Computed values

| crystal | symmetry | theory | reflectivity at 450 nm [%] | reflectivity at 550 nm [%] | reflectivity at 633 nm [%] | reflectivity at 650 nm [%] |
|---|---|---|---|---|---|---|
| Ti<sub>2</sub>CSe | P6<sub>3</sub>/mmc | r²SCAN | 32 | 41 | 47 | 48 |
| YAuGa | P-6m2 | r²SCAN | 42 | 54 | 51 | 50 |
| Ca<sub>2</sub>Rh<sub>3</sub>In | R-3m | r²SCAN | 54 | 66 | 65 | 65 |
| Mg<sub>2</sub>Pd<sub>2</sub>Zn | Immm | r²SCAN | 55 | 59 | 59 | 62 |
| Hf<sub>6</sub>MoZn<sub>5</sub> | Cmmm | r²SCAN | 53 | 54 | 53 | 53 |
| Y2MgAg2 | P4/mbm | r²SCAN | 54 | 54 | 58 | 58 |
| Ti<sub>2</sub>ZnSn | I4/mmm | r²SCAN | 45 | 48 | 50 | 50 |
| Y2Al2Sn | P4/mbm | r²SCAN | 52 | 55 | 57 | 56 |
| Ti<sub>2</sub>VCo<sub>3</sub> | P4/mmm | r²SCAN | 55 | 50 | 49 | 49 |
| CaMg<sub>2</sub>Pt | Pnma | r²SCAN | 58 | 64 | 68 | 69 |
| V<sub>6</sub>IrGa | Amm2 | r²SCAN | 55 | 57 | 63 | 64 |
| ScTa<sub>2</sub>Ru<sub>2</sub> | Cmcm | r²SCAN | 58 | 56 | 55 | 55 |
| Pd6Cu5S | Immm | r²SCAN | 53 | 58 | 59 | 60 |
| Ti<sub>3</sub>VGa<sub>2</sub>C<sub>2</sub> | P3m1 | r²SCAN | 49 | 51 | 50 | 50 |
| YRh<sub>3</sub>SiB | P-6m2 | r²SCAN | 48 | 61 | 62 | 62 |
| HgPd<sub>2</sub>PtO<sub>6</sub> | Cmmm | r²SCAN | 40 | 47 | 47 | 49 |
| Ti<sub>2</sub>CrRu | P4/mmm | r²SCAN | 55 | 54 | 56 | 56 |
| NiZn<sub>5</sub> | Amm2 | r²SCAN | 64 | 60 | 56 | 55 |
| Hf<sub>4</sub>GaSi | P4/mcc | r²SCAN | 45 | 44 | 46 | 48 |
| Ca<sub>2</sub>Pt<sub>3</sub>CuGe<sub>4</sub> | P-4m2 | r²SCAN | 47 | 61 | 67 | 67 |
| LaNiRhSbAs | P4/nmm | r²SCAN | 48 | 47 | 50 | 50 |
| Mg<sub>7</sub>Pd<sub>2</sub>Ga<sub>2</sub> | C2/m | r²SCAN | 72 | 71 | 71 | 71 |
| MgRh<sub>4</sub> | I4/m | r²SCAN | 71 | 73 | 74 | 74 |
| La<sub>2</sub>YZrO | P4/mmm | r²SCAN+rVV10 | 59 | 63 | 66 | 66 |